{"compound": "Ir2Ti3W5", "space_group": "P4/mmm, No. 123", "method": "the RPA on formation and cohesion (on r2SCAN's orbitals)", "remark": "from hcp Ti", "formation energy E_f at the RPA level [eV/atom]": -0.37}